1. Be2AsN3 [Cmc21, no. 36]: DFT (PBEsol) cell volume V 207.5 Å³, number of atoms in the cell 24
2. lanthanum cobaltite (LaCoO3) [Pm, no. 6]: HSE06 hybrid DFT cell volume V 137.9 Å³, number of formula units Z 2
3. Mg7Ga [Fm-3m, no. 225]: DFT (PBEsol) cell volume V (32 atoms) 689.4 Å³
4. BAl7N8 [Cm, no. 8]: DFT (PBEsol) cell volume V 316.3 Å³, number of formula units Z 2
5. cubic perovskite SrVO3: DFT (PBEsol) (remark: doubtful) cell volume V (Z = 1) 55.32 Å³, volume per atom 11.06 Å³
6. C2H14F4O5TeZr [P-1, no. 2]: SevenNet-0+D3(BJ) (machine-learned potential) cell volume V (54 atoms) 538.7 Å³, volume per atom 9.977 Å³
7. Nb2BSb [P63/mmc, no. 194]: MS-PBEl cell volume V 130.5 Å³, number of formula units Z 2
8. zirconium disulfide (ZrS2) [R-3m, no. 166]: DFT-LDA cell volume V (hexagonal axes) 195.4 Å³, number of atoms in the cell 9
9. Fe2CoSn3 [Cmmm, no. 65]: SevenNet-0 (machine-learned potential) cell volume V 212.5 Å³, number of formula units Z 2
10. MgPdPtCu [P4/nmm, no. 129]: r2SCAN meta-GGA cell volume V (8 atoms) 113.9 Å³
11. V3W5 [Im-3m, no. 229]: DFT-LDA cell volume V 228.3 Å³, number of formula units Z 2
12. YPb2VO6 [Amm2, no. 38]: PET-OMat-S (machine-learned potential) cell volume V 324.3 Å³, number of atoms in the cell 20
13. B2CoNi [P4/mmm, no. 123]: DFT (PBE) cell volume V 31.36 Å³, number of formula units Z 1
14. CsHg(SO4)2 [P-3, no. 147]: r2SCAN meta-GGA cell volume V 199.0 Å³, number of formula units Z 1
15. Cd2Pb2P3Sb [C2, no. 5]: r²SCAN+rVV10 cell volume V 460.2 Å³, number of atoms in the cell 16
16. Mg2In5Bi5 [C2/m, no. 12]: r²SCAN+rVV10 cell volume V 711.8 Å³, number of atoms in the cell 24, volume per atom 29.66 Å³